DFT results

Y5Ge3 in I4/mcm
functional: r²SCAN
total magnetic moment per atom: 0.11 μ_B/atom

In32IrS31 in Cm
functional: r²SCAN
total magnetic moment per atom: 0.00 μ_B/atom